{"compound": "hexagonal EuNi4Cu", "space_group": "P-6m2, No. 187", "method": "r2SCAN", "volume of the conventional unit cell [Å³]": 83.34, "number of formula units Z": 1}
{"compound": "tetragonal ThCr2Si2", "space_group": "I4/mmm, No. 139", "method": "r2SCAN", "unit cell volume (Z = 2) [Å³]": 179.5}
{"compound": "C14 YRu2", "method": "r2SCAN", "conventional cell volume (Z = 4) [Å³]": 211.9}
{"compound": "cubic CoIr3", "space_group": "Pm-3m, No. 221", "method": "r2SCAN", "unit cell volume [Å³]": 53.29, "number of atoms in the cell": 4, "volume per atom [Å³]": 13.32}
{"compound": "monoclinic Pb2ZnSn3Se6", "space_group": "C2/m, No. 12", "method": "PBEsol", "conventional cell volume (24 atoms) [Å³]": 626.3}
{"compound": "filled skutterudite ThRu4P12", "method": "r2SCAN", "conventional cell volume [Å³]": 526.3, "number of formula units Z": 2}
{"compound": "cubic Ba2TiNbO6", "space_group": "Fm-3m, No. 225", "method": "r2SCAN", "unit cell volume [Å³]": 530.8, "number of formula units Z": 4}
{"compound": "PtAg4Cu3", "space_group": "Pmmm", "method": "PBEsol", "unit-cell volume (Z = 1) [Å³]": 116.3, "volume per atom [Å³]": 14.53}
{"compound": "tetragonal LaCoAs2", "space_group": "P4/nmm, No. 129", "method": "MACE-MPA-0 (machine-learned potential)", "unit cell volume (Z = 2) [Å³]": 162.2}
{"compound": "Sc4V3As3", "space_group": "P63mc", "method": "PBE", "cell volume [Å³]": 369.4, "number of formula units Z": 2}
{"compound": "monoclinic Li2MnClF4", "space_group": "C2/m, No. 12", "method": "r2SCAN", "cell volume V (Z = 2) [Å³]": 205.8}
{"compound": "hexagonal Ti2AlN", "space_group": "P6_3/mmc, No. 194", "method": "optB88-vdW", "conventional cell volume (8 atoms) [Å³]": 105.6}
{"compound": "monoclinic Rb3HfBi3", "space_group": "Cm, No. 8", "method": "PBE", "unit cell volume [Å³]": 611.9, "number of atoms in the cell": 14}
{"compound": "HfZr4Cu", "space_group": "P4/mmm", "method": "r2SCAN", "volume of the unit cell (Z = 1) [Å³]": 126.8}
{"compound": "monoclinic HfZrTi2C2N2", "space_group": "C2/m, No. 12", "method": "PBEsol", "unit-cell volume [Å³]": 348.6, "number of atoms in the cell": 32}
{"compound": "cubic TaMo", "space_group": "Pm-3m, No. 221", "method": "SevenNet-l3i5 (machine-learned potential)", "conventional cell volume (2 atoms) [Å³]": 33.85, "volume per atom [Å³]": 16.92}